DFT results

hexagonal WSe2 in P-6m2, No. 187
functional: LDA
volume of the conventional unit cell (Z = 3): 182.2 Å³

tetragonal Ti2Sr3O6 in I4/mmm, No. 139
functional: r2SCAN
volume of the conventional unit cell (Z = 2): 306.9 Å³

tetragonal FeGeAl in I4mm, No. 107
functional: PET-OMat-S (machine-learned potential)
volume of the conventional unit cell (Z = 2): 80.27 Å³

WVSiGe3 in C2
functional: PBEsol
volume of the conventional unit cell (12 atoms): 172.2 Å³

NaMgSb in P4/nmm
functional: r2SCAN
volume of the conventional unit cell (6 atoms): 163.7 Å³

tetragonal Zr2SrBaO6 in P4/mmm, No. 123
functional: LDA
volume of the conventional unit cell: 139.0 Å³
number of formula units Z: 1
volume per atom: 13.90 Å³

trigonal GaIn6YN8 in P3m1, No. 156
functional: PBEsol
volume of the conventional unit cell: 244.2 Å³
number of formula units Z: 1

monoclinic CdAg2GeSeTe3 in Cm, No. 8
functional: r2SCAN
volume of the conventional unit cell (Z = 2): 491.1 Å³

lithium niobate-type ZnGeO3
functional: rigid-ion Morse (force field)
volume of the conventional unit cell (hexagonal axes): 283.4 Å³
number of atoms in the cell: 30

monoclinic ZnPt6Rh2 in C2/m, No. 12
functional: r2SCAN
volume of the conventional unit cell (18 atoms): 265.9 Å³

LiMnBi in P4/nmm
functional: r2SCAN+rVV10
volume of the conventional unit cell: 130.8 Å³
number of formula units Z: 2

monoclinic Mo3C2 in C2/m, No. 12
functional: PET-MAD-S 1.6 (machine-learned potential)
volume of the conventional unit cell: 230.7 Å³
number of formula units Z: 4
volume per atom: 11.53 Å³

Rb4Tl4BaO5 in I4/m
functional: r2SCAN+rVV10
volume of the conventional unit cell: 711.2 Å³
number of atoms in the cell: 28

monoclinic W2EuTlO8 in C2/c, No. 15
functional: r2SCAN
volume of the conventional unit cell (48 atoms): 657.6 Å³

In2GaAlO6 in Cm
functional: SevenNet-0 (machine-learned potential)
volume of the conventional unit cell: 234.6 Å³
number of atoms in the cell: 20

trigonal AlLiCs2F6 in P-3m1, No. 164
functional: PBEsol
volume of the conventional unit cell: 164.1 Å³
number of atoms in the cell: 10

monoclinic YInTe2 in Cm, No. 8
functional: PET-OMAD-S (machine-learned potential)
volume of the conventional unit cell: 260.6 Å³
number of atoms in the cell: 8
volume per atom: 32.58 Å³

Mn2FeWO6 in P1
functional: r2SCAN+U
volume of the conventional unit cell: 114.0 Å³
number of formula units Z: 1

trigonal PdCo6Ge4 in P3m1, No. 156
functional: PBEsol
volume of the conventional unit cell (Z = 1): 138.3 Å³
volume per atom: 12.57 Å³

hexagonal ScRbO2 in P63/mmc, No. 194
functional: PBE
volume of the conventional unit cell: 120.4 Å³
number of atoms in the cell: 8

orthorhombic Ir3PtGe2Si2 in Amm2, No. 38
functional: PBEsol
volume of the conventional unit cell: 231.4 Å³
number of atoms in the cell: 16

tetragonal ScMg4Se5 in I4/mmm, No. 139
functional: PET-MAD-S 1.6 (machine-learned potential)
volume of the conventional unit cell: 415.1 Å³
number of atoms in the cell: 20
volume per atom: 20.75 Å³

tetragonal PdNiMn2 in P4/mmm, No. 123
functional: PBE
volume of the conventional unit cell (4 atoms): 52.80 Å³

rhombohedral VAcF6 in R-3, No. 148
functional: r2SCAN+rVV10
volume of the conventional unit cell (hexagonal axes): 299.0 Å³
number of formula units Z: 3
volume per atom: 12.46 Å³

trigonal MnSi2B2O8 in P-31c, No. 163
functional: r2SCAN+U
volume of the conventional unit cell (Z = 2): 260.0 Å³

tetragonal CuPt4Mn3 in P4/mmm, No. 123
functional: PBEsol
remark: not the ground state
volume of the conventional unit cell: 112.1 Å³
number of atoms in the cell: 8

monoclinic WSeS in Cm, No. 8
functional: PET-OMat-S+D3(BJ) (machine-learned potential)
volume of the conventional unit cell (Z = 4): 225.3 Å³
volume per atom: 18.78 Å³

Rb3YI6 in R-3
functional: r2SCAN
volume of the conventional unit cell (hexagonal axes): 1543 Å³
number of atoms in the cell: 30

scheelite VDyO4
functional: r2SCAN
volume of the conventional unit cell (24 atoms): 281.8 Å³
volume per atom: 11.74 Å³

orthorhombic MoNbZr2S8 in Imm2, No. 44
functional: r2SCAN+D3(BJ)
volume of the conventional unit cell (24 atoms): 493.4 Å³

trigonal Ga3AuY2 in P3m1, No. 156
functional: PBEsol
volume of the conventional unit cell (6 atoms): 120.8 Å³

HfZr3Zn2In5 in Pm
functional: PET-OMat-S (machine-learned potential)
volume of the conventional unit cell (11 atoms): 232.7 Å³